DFT results

With DFT-PBEsol, we obtain for O1 S1 Sr2 (#123) (remark: doubtful: the cell and its end members may not have kept one structure) an E_mix (ref. SrO and SrS, both Fm-3m) of 240.1 meV atom⁻¹.